La2In in P-6m2, no. 187 by DFT-r2SCAN (remark: has imaginary modes; without LO-TO splitting) => maximum zone-center phonon frequency (no LO-TO splitting) 128 1/cm
Mg3CoCl8 in R-3m, no. 166 by r2SCAN+U+rVV10 shifted to the HSE06 gap => refractive index for 589 nm light polarised normal to the c axis 1.77, refractive index for 589 nm light polarised parallel to the c-axis 1.73
Mn4Co3Rh in I4/mmm, no. 139 by DFT-r2SCAN => electronic density of states at the Fermi level N(EF) 0.66 per eV per atom
Rb2TlSbF6 in R3, no. 146 by r2SCAN shifted to the HSE06 gap => photon energy hν at the 1 per micron onset of direct absorption 5.37 eV, computed absorption edge offset above Eg 0.38 eV, photon energy hν at the 10 per micron onset of direct absorption 5.63 eV, α at 589 nm (direct transitions only) 0.00 per μm, limiting efficiency of a 0.5-micrometre-thick solar cell based on the direct absorption spectrum 0.0 %
V12NiSi3 in Pmmm, no. 47 by DFT-r2SCAN => d ln μ/d ln V of the magnetic moment μ 11.3, bulk modulus (K) 206 GPa
Zr2N2S in P-3m1, no. 164 by DFT-r2SCAN => E_above_hull 11 meV atom⁻¹, atomisation energy per atom 6.75 eV atom⁻¹, mass density 5.52 g/cm³
YTaB4 in P6/mmm, no. 191 by DFT-r2SCAN => high-energy cut-off of the phonon spectrum 99 meV
ZrSi3S8 in P21/c, no. 14, fluorine replacing sulfur by the study of a defect in HSE06 (with r2SCAN+rVV10's lattice and size correction) => HSE06 energy separation between the deepest defect level and the nearest band edge 0.24 eV, F donor level below the conduction band minimum (HSE06) 0.24 eV
Rb11Bi5O12 in Cm, no. 8 by DFT-HSE06 => computed Eg (direct) 2.06 eV
TlPuCl6 in R-3 by r2SCAN+rVV10 => magnitude of the Pu spin magnetic moment with spin-orbit coupling 2.98 μ_B, total spin moment M_spin with spin–orbit coupling (SOC) 2.86 μB per formula unit
InBAl2N4 in P3m1 by DFT-PBEsol (remark: doubtful) => mean clamped-ion dielectric constant 5.957, mean long-wavelength refractive index 2.441
Fe2Ir in Cmcm, no. 63 by DFT-r2SCAN => average QTAIM atomic volume of Fe 10.6 Å^3, average QTAIM atomic volume of Ir 18.0 Å^3
silver(II) sulphate in P-1, no. 2 by DFT-r2SCAN => hole eff. mass (32° from ab-plane normal) 1.3 mₑ, effective mass of holes at 39° to the a-axis 5.5 mₑ, hole effective mass at 35° from the a* axis 18 mₑ
Lu2Pt3PdGa2 in P3m1 by MS-B86bl (remark: doubtful: it includes the strain energy of another functional's geometry) => formation enthalpy -1.05 eV atom⁻¹
Rb2HgTeO4 in I-4, no. 82 by r2SCAN+rVV10 => E_above_hull 154 meV atom⁻¹, atomisation energy per atom 3.26 eV atom⁻¹, mass density 4.77 g/cm³, formation energy E_f calculated with spin–orbit coupling (SOC) -1.204 eV atom⁻¹
Zr57O23 in P321, no. 150 by DFT-r2SCAN => total magnetic moment per atom 0.00 Bohr magnetons per atom
Fe5Ni3 in Cmmm, no. 65 by DFT-r2SCAN => maximum local magnetic moment 3.01 μ_B, saturation magnetisation μ_0M_s 2.10 T, modulus of the electron spin polarization P(EF) 58 %, energy gain of the FM state over the most stable alternative spin configuration 139 meV per magnetic atom [experimental value: Fe0.625Ni0.375 (alloy): saturation moment per atom = 1.914 μB (2 K, mean moment, mainly fcc)]
zirconium sulfocarbide MAX phase by DFT-r2SCAN => formation enthalpy -1.55 eV atom⁻¹
PdSnTeSe3 in P21, no. 4 by DFT-PBEsol => volume per atom 24.9 A^3/atom
HgGeAsBr in P3m1 by r2SCAN+rVV10 => E_above_hull 64 meV atom⁻¹, atomisation energy per atom 2.56 eV atom⁻¹, mass density 6.64 g/cm³, formation energy E_f calculated with spin–orbit coupling (SOC) -0.223 eV atom⁻¹
Ag5Br4F2 in C2/m by r2SCAN+rVV10 => electronic density of states at the Fermi level N(EF) 0.46 per eV per atom
Y2Sb in P4/nmm, no. 129 by r2SCAN+rVV10 => total spin moment M_spin with spin–orbit coupling (SOC) 0.32 μB per formula unit
La2RhPt7Ge in Amm2, no. 38 by DFT-r2SCAN => germanium electric field gradient (Vzz) -5.28 ×10²¹ V/m², asymmetry parameter η of the Ge EFG tensor 0.39, absolute value of the nuclear quadrupole coupling constant of germanium 25.0 MHz, highest nuclear quadrupole resonance frequency of germanium 4.12 MHz
KTlCuBr6 in P1 by DFT-HSE06 => computed Eg (direct) 2.31 eV, computed SOC-corrected band gap 2.14 eV
Ti3VN4 in Pm-3m, no. 221 by DFT-r2SCAN => Ti RMS displacement per axis at 298 K 0.057 Å, V RMS displacement per axis at 298 K 0.057 Å, N RMS displacement per axis at 298 K 0.056 Å
FeRh5Ga2 in I4/mmm, no. 139 by DFT-r2SCAN => real dielectric function ε1(633 nm) -6.5, imaginary part of the relative permittivity at 633 nm 30
MoSi2/Si(110), with H segregated at the interface by r2SCAN with HSE06 band edges (remark: this method failed its lab check) => Ec − EF at the interface 0.57 eV, EF − Ev at the interface 0.55 eV
Fe2Ni2Ga in R-3m, no. 166 by DFT-r2SCAN => lightness (L*) 79, CIELAB red-green coordinate a* -1, yellowness (b*) 1, C*ab 2
Y3Cu3Sb4 in I-43d, no. 220 by DFT-r2SCAN => C11 156 GPa, C12 45.2 GPa, C44 53.7 GPa
La3YMn4Si4 in P4mm, no. 99 by DFT-r2SCAN => shortest Mn–Si distance 2.54 Å, shortest Y–Si distance 3.06 Å, shortest La–Si distance 3.11 Å
GdZrAu2Ga2 in P-6m2, no. 187 by DFT-r2SCAN => Gd 5d partial density of states at the Fermi level per eV per Gd atom 0.85, Gd 4f partial density of states at the Fermi level per eV per Gd atom 0.020, Zr 4d partial density of states at the Fermi level per eV per Zr atom 0.87, Au 5d partial density of states at the Fermi level per eV per Au atom 0.077, Ga 4s partial density of states at the Fermi level per eV per Ga atom 0.014, Ga 4p partial density of states at the Fermi level per eV per Ga atom 0.17
Ti4NiAg in Cmmm, no. 65 by DFT-r2SCAN => density of electronic states g(E) within roughly 0.2 eV on either side of the Fermi level 0.661 states/eV per atom